DFT results

Ca3Pt3Ge (space group C2/m)
functional: r2SCAN
hull distance: 68 meV atom⁻¹
cohesive energy: 4.83 eV per atom
density of states at the Fermi level: 0.39 per eV per atom
bare Sommerfeld coefficient: 6.44 mJ/(mol K²)
ρ: 8.38 g/cm3
spin-orbit-corrected formation energy per atom: -0.911 eV per atom

HfZrTi₂N₄(112̄0) slab (space group R3̄m), 7.8 Å thick film
functional: PBEsol+DMFT
electronic specific heat coefficient: 12.352 mJ/(mol K²)

MnZn₄ (space group C2/m)
functional: r2SCAN
hull distance: 42 meV atom⁻¹
cohesive energy: 1.86 eV per atom
density of states at the Fermi level: 0.31 per eV per atom
bare Sommerfeld coefficient: 3.70 mJ/(mol K²)
ρ: 7.45 g/cm3

Zr₂CN (space group P4/mmm)
functional: r2SCAN
hull distance: 9 meV atom⁻¹
cohesive energy: 7.47 eV per atom
density of states at the Fermi level: 0.24 per eV per atom
bare Sommerfeld coefficient: 2.24 mJ/(mol K²)
ρ: 6.89 g/cm3

Ba₃La₃ScSe₈ (space group R3̄m)
functional: r²SCAN+rVV10
hull distance: 65 meV atom⁻¹
cohesive energy: 5.25 eV per atom
density of states at the Fermi level: 0.35 per eV per atom
bare Sommerfeld coefficient: 12.3 mJ/(mol K²)
ρ: 5.15 g/cm3

Ti3GaN (space group P4/mbm)
functional: r2SCAN
hull distance: 75 meV atom⁻¹
cohesive energy: 5.44 eV per atom
density of states at the Fermi level: 0.58 per eV per atom
bare Sommerfeld coefficient: 6.80 mJ/(mol K²)
ρ: 5.52 g/cm3

CoRu3As8 (space group P2/m)
functional: r2SCAN
hull distance: 14 meV atom⁻¹
cohesive energy: 4.28 eV per atom
density of states at the Fermi level: 0.09 per eV per atom
bare Sommerfeld coefficient: 2.6 mJ/(mol K²)
ρ: 8.07 g/cm3

CaCoNiGe₂ (space group I4̄m2)
functional: PBEsol+DMFT
electronic specific heat coefficient: 14.695 mJ/(mol K²)

VMoCu₂Al₂ (space group P4mm)
functional: PBEsol+DMFT
electronic specific heat coefficient: 7.710 mJ/(mol K²)

LiNi4Si (space group Cmmm), element: Ni
functional: a learned potential, harmonic, on a structure that the potential relaxed and DFT didn't
ω_upper/ω_lower of the lowest phonon gap (MLIP, 1 if none): 1.25
vibrational zero-point energy calculated with a machine learning force field: 49.0 meV atom⁻¹
harmonic lattice entropy at 298 K from ML force field phonons: 144.6 J/(mol K)
MLIP-predicted mean nickel phonon frequency: 190 1/cm
rms displacement of Ni along one axis at 298 K from a machine-learned potential: 0.073 Å

Ba₂MnRhO₆ (space group Fm3̄m)
functional: r²SCAN+U
hull distance: 109 meV atom⁻¹
density of states at the Fermi level: 0.43 per eV per atom
bare Sommerfeld coefficient: 10.2 mJ/(mol K²)
ρ: 6.89 g/cm3

Y₆NiSi₂S₁₄ (space group P3)
functional: r2SCAN
isochoric molar heat capacity at 50 K: 110 J/(mol K)
isochoric molar heat capacity at 100 K: 288 J/(mol K)
isochoric molar heat capacity at 200 K: 451 J/(mol K)
isochoric molar heat capacity at 298 K: 511 J/(mol K)
isochoric molar heat capacity at 600 K: 557 J/(mol K)
isochoric molar heat capacity at 1000 K: 568 J/(mol K)

La₃Mg₂Ga (space group Cmmm)
functional: r2SCAN
hull distance: 31 meV atom⁻¹
cohesive energy: 3.30 eV per atom
density of states at the Fermi level: 0.99 per eV per atom
bare Sommerfeld coefficient: 14.04 mJ/(mol K²)
ρ: 4.97 g/cm3

Ca₃AcTi₄O₁₂ (space group Pm)
functional: r²SCAN+U
hull distance: 5 meV atom⁻¹
density of states at the Fermi level: 0.15 per eV per atom
bare Sommerfeld coefficient: 7.2 mJ/(mol K²)
ρ: 5.19 g/cm3
spin-orbit-corrected formation energy per atom: -3.476 eV per atom

Lu₃Ru₂Hg (space group P4/mmm)
functional: r2SCAN
hull distance: 0.0 meV atom⁻¹
cohesive energy: 4.89 eV per atom
density of states at the Fermi level: 0.55 per eV per atom
bare Sommerfeld coefficient: 7.80 mJ/(mol K²)
ρ: 12.82 g/cm3
spin-orbit-corrected formation energy per atom: -0.574 eV per atom

Ru₂IrSi₃ (space group P4/mmm)
functional: PBEsol+DMFT
electronic specific heat coefficient: 7.698 mJ/(mol K²)